Calculated properties

La2RhZn3 (Pmm2, no. 25), Pd_Rh defect, 1 out of 4 / r2SCAN / mean density of states in a window of roughly ±0.4 eV centred on EF 0.715 states/eV per atom
Sr4YMg5 (P4/mmm, no. 123) / r2SCAN / shortest Y–Mg distance 3.34 Å / shortest Sr–Mg distance 3.61 Å
BaGaAlTe4 (P4/nbm, no. 125) / r2SCAN+rVV10 and r2SCAN / most intense Raman peak 125 cm⁻¹ / Raman peak area percent (strongest line) 33 / Raman efficiency (strongest line) 7100 ×10⁻⁹ per cm per sr / Raman efficiency summed over all modes 21000 ×10⁻⁹ per cm per sr / ⟨ε∞⟩ 6.85
Ca2SnRuO6 (P2_1/c, no. 14) / r2SCAN / hole effective mass along the b axis 9.9 m0 / m*h (∥ [10−1]) 16 m0 / hole mass 21° off the bc-plane normal 24 m0
PdCu4Bi (F-43m) / PET-OMAD-S (machine-learned potential) / lowest Γ-point phonon frequency excluding acoustic modes (imaginary reported as negative) 59.04 cm⁻¹
rock-salt InAs (Fm-3m) / HSE06 / calculated energy band gap 0.00 eV; vs experimental value: InAs (phase not stated): band gap = 0.36 eV (300 K, thermal band gap)
Sr2Pd4Sn3As (P-4m2, no. 115) / r2SCAN / Pd 4d electron count per atom (filled states) 9.4 / normalized first moment of the occupied Pd 4d projected density of states about EF -3.31 eV / Sn 5s electron count per atom (filled states) 1.5 / normalized first moment of the occupied Sn 5s projected density of states about EF -7.54 eV / Sn 5p electron count per atom (filled states) 2.9 / normalized first moment of the occupied Sn 5p projected density of states about EF -2.78 eV
WNi3 (P6_3/mmc, no. 194), (10-10) facet, 8.7 Å thin film / PBEsol / calculated energy band gap 0.00 eV
Tl2Pu2Br7 (Cmmm, no. 65) / r2SCAN+rVV10 / formation energy -1.56 eV/atom
La5Os2O12 (C2/m, no. 12), 189Os Mössbauer spectrum / r2SCAN / Os Mössbauer isomer shift with respect to the ¹⁸⁹Ir source 0.45 mm/s
CuGeAsS (R3m, no. 160) / HSE06 / calculated smallest direct band-gap energy Eg,dir 0.39 eV
Ge(100) with an InP(110) overlayer, coincidence cell 2 / r2SCAN+rVV10 / shortest nearest-neighbour distance across the interface 2.29 Å / interface dipole Δ -0.0338 eV
6R-tantalum diselenide / r2SCAN+D3(BJ) / mean density of states in a window of roughly ±0.2 eV centred on EF 0.598 states/eV per atom
CrAu5 (Cmmm, no. 65) / PBEsol+DMFT / calculated energy band gap 0.00 eV
Mg8Pd (I4/mmm, no. 139) / r2SCAN / elastic constant C11 53.4 GPa / elastic constant C12 39.1 GPa / elastic constant C13 43.0 GPa / elastic constant C33 59.5 GPa / elastic constant C44 52.7 GPa / elastic constant C66 46.8 GPa
Mg2(BO3)F (R-3c, no. 167) / r2SCAN / electric field gradient Vzz at F 4.84 ×10²¹ V/m² / EFG asymmetry parameter η at the F site 0.00
Na2MnBr2Cl2 (Cmmm) / HSE06 / maximum absolute local magnetic moment on Mn (atomic-sphere integration) 4.51 μB
InGa2AlN2P2 (Pm) / PET-MAD-S 1.6 (machine-learned potential) (remark: without LO-TO splitting) / ω_max(Γ) 521 cm⁻¹
Sn9S19 (R3m, no. 160), nonmagnetic calculation / r2SCAN+rVV10 / ρ_calc 3.82 g/cm^3 / E_coh 3.64 eV/atom
YNMO (P2_1/c, no. 14), (010) facet, top layer O, then O and Y, from the bulk band edges / r2SCAN+U / VBM depth below vacuum 6.32 eV
HgP2H4 (Cc, no. 9) / r2SCAN / hull distance 46 meV atom⁻¹ / E_coh 2.35 eV/atom / ρ_calc 3.42 g/cm^3 / spin-orbit-corrected formation energy per atom 0.031 eV/atom
NaC2O2 (C2/m, no. 12) / r2SCAN / static dielectric constant κ 5.6
BaLa2MnSe5 (I4/mcm), at 300 K / r2SCAN+rVV10 / ω at 50% κph accumulation 36 cm⁻¹ / ω at 90% κph accumulation 112 cm⁻¹
ordered Ga0.5Al0.5As0.125P0.125Sb0.75 (Cm, no. 8), external pressure of 6 GPa / PBEsol / mean density of states in a window of roughly ±0.4 eV centred on EF 0.056 states/eV per atom